{"compound": "monoclinic barium pyroselenite", "space_group": "C2/c", "method": "r2SCAN+rVV10", "exfoliation energy (E_exf) [meV Å⁻²]": 23.1, "exfoliation energy [meV per atom]": 64, "monolayer E_vac − E_VBM [eV]": 6.56, "electron affinity of an isolated layer [eV]": 2.86}
{"compound": "triclinic NbSe₂Br₂", "space_group": "P-1", "method": "r2SCAN+rVV10", "exfoliation energy (E_exf) [meV Å⁻²]": 15.2, "exfoliation energy [meV per atom]": 59, "monolayer E_vac − E_VBM [eV]": 5.54, "electron affinity of an isolated layer [eV]": 4.14}
{"compound": "trigonal dialuminum triselenide", "space_group": "P-3m1", "method": "r2SCAN+rVV10", "exfoliation energy (E_exf) [meV Å⁻²]": 16.9}
{"compound": "orthorhombic Cr₂Se₂IBr", "space_group": "Pmm2", "method": "r2SCAN+rVV10", "exfoliation energy (E_exf) [meV Å⁻²]": 15.6, "exfoliation energy [meV per atom]": 48, "vacuum potential jump across the isolated layer [eV]": 0.41}
{"compound": "monoclinic C₁₄H₁₄MnN₂O₅S₂", "space_group": "C2/c", "method": "r2SCAN+rVV10", "exfoliation energy (E_exf) [meV Å⁻²]": 20.1, "exfoliation energy [meV per atom]": 26, "monolayer E_vac − E_VBM [eV]": 3.97, "electron affinity of an isolated layer [eV]": 2.03}
{"compound": "rhombohedral BaPb₂As₂", "space_group": "R-3m", "method": "rev-vdW-DF2", "exfoliation energy (E_exf) [meV Å⁻²]": 25.8}
{"compound": "trigonal Ta₃SeBr₆Cl", "space_group": "P3m1", "method": "r2SCAN+rVV10", "exfoliation energy (E_exf) [meV Å⁻²]": 16.3, "exfoliation energy [meV per atom]": 64, "vacuum potential jump across the isolated layer [eV]": 0.75, "out-of-plane distance between a layer's outermost nuclei [angstrom]": 3.62, "layer strain upon isolation from the bulk [%]": 0.0}
{"compound": "2H-SnS2", "space_group": "P-3m1", "method": "r2SCAN+rVV10", "exfoliation energy (E_exf) [meV Å⁻²]": 16.1}
{"compound": "CrSe2", "space_group": "P-3m1", "method": "r2SCAN+rVV10", "exfoliation energy (E_exf) [meV Å⁻²]": 29.6}
{"compound": "tetragonal CsTa₃Ni₄Sb₂", "space_group": "P4/nmm", "method": "r2SCAN+rVV10", "exfoliation energy (E_exf) [meV Å⁻²]": 22.3}
{"compound": "monoclinic PbPuBr₆", "space_group": "C2/m", "method": "r2SCAN+rVV10", "exfoliation energy (E_exf) [meV Å⁻²]": 12.1, "exfoliation energy [meV per atom]": 74, "monolayer E_vac − E_VBM [eV]": 6.96}
{"compound": "monoclinic C₆H₄N₃NaO₃S", "space_group": "P2₁/c", "method": "r2SCAN+rVV10", "exfoliation energy (E_exf) [meV Å⁻²]": 11.7, "exfoliation energy [meV per atom]": 8, "monolayer E_vac − E_VBM [eV]": 6.34, "electron affinity of an isolated layer [eV]": 2.63}
{"compound": "monoclinic RbLiGe", "space_group": "C2/m", "method": "r2SCAN+rVV10", "exfoliation energy (E_exf) [meV Å⁻²]": 18.0, "exfoliation energy [meV per atom]": 54, "N(EF) of the monolayer [per eV per atom]": 0.32, "single-layer work function Φ [eV]": 2.32, "out-of-plane distance between a layer's outermost nuclei [angstrom]": 6.89}
{"compound": "orthorhombic AuGeSe", "space_group": "Pbcn", "method": "r2SCAN+D4", "exfoliation energy (E_exf) [meV Å⁻²]": 23.4, "exfoliation energy without dispersion correction [meV Å⁻²]": 9.14}
{"compound": "monoclinic TiSnTe₄", "space_group": "P2/m", "method": "r2SCAN+rVV10", "exfoliation energy (E_exf) [meV Å⁻²]": 19.2, "exfoliation energy [meV per atom]": 90, "exfoliation energy for a more favorable stacking order [meV Å⁻²]": 19.7, "N(EF) of the monolayer [per eV per atom]": 0.33, "single-layer work function Φ [eV]": 5.35}
{"compound": "monoclinic Bi₂Sb₂TeSe₅", "space_group": "P2₁/m", "method": "r2SCAN+rVV10", "exfoliation energy (E_exf) [meV Å⁻²]": 15.6}
{"compound": "monoclinic USb₂O₆", "space_group": "C2/m", "method": "r2SCAN+rVV10", "exfoliation energy (E_exf) [meV Å⁻²]": 35.7, "exfoliation energy [meV per atom]": 107, "monolayer E_vac − E_VBM [eV]": 6.64, "electron affinity of an isolated layer [eV]": 4.16}
{"compound": "monoclinic NiPSe₄", "space_group": "C2/m", "method": "r2SCAN+rVV10", "exfoliation energy (E_exf) [meV Å⁻²]": 21.1, "exfoliation energy [meV per atom]": 71, "exfoliation energy for a more favorable stacking order [meV Å⁻²]": 23.0, "N(EF) of the monolayer [per eV per atom]": 0.32, "single-layer work function Φ [eV]": 5.13}
{"compound": "2H-niobium(IV) telluride", "space_group": "P6₃/mmc", "method": "r2SCAN+rVV10", "exfoliation energy (E_exf) [meV Å⁻²]": 22.11}
{"compound": "trigonal TeSe₂", "space_group": "P-3m1", "system": "orbitals: Se Te", "method": "r2SCAN+D4", "exfoliation energy (E_exf) [meV Å⁻²]": 17.7, "relative Se-s weight at the valence band edge of the isolated layer [%]": 0.00, "Se p-orbital character of the VBM in the freestanding monolayer [%]": 85, "relative Te-s weight at the valence band edge of the isolated layer [%]": 13, "Te p-orbital character of the VBM in the freestanding monolayer [%]": 0.00, "Se s contribution to the monolayer conduction band minimum [%]": 12}
{"compound": "monoclinic Na₂Pb₂O₃", "space_group": "C2/m", "method": "r2SCAN+rVV10", "exfoliation energy (E_exf) [meV Å⁻²]": 18.4, "exfoliation energy [meV per atom]": 49, "exfoliation energy for a more favorable stacking order [meV Å⁻²]": 20.7}
{"compound": "monoclinic HAsTeO₅", "space_group": "P2₁/c", "method": "r2SCAN+rVV10", "exfoliation energy (E_exf) [meV Å⁻²]": 24.4, "exfoliation energy [meV per atom]": 45, "monolayer E_vac − E_VBM [eV]": 8.04}
{"compound": "orthorhombic Cr₂Te₂IBr", "space_group": "Pmm2", "method": "r2SCAN+rVV10", "exfoliation energy (E_exf) [meV Å⁻²]": 16.7, "exfoliation energy [meV per atom]": 58, "N(EF) of the monolayer [per eV per atom]": 0.17, "single-layer band overlap [eV]": 0.34, "vacuum potential jump across the isolated layer [eV]": 0.35}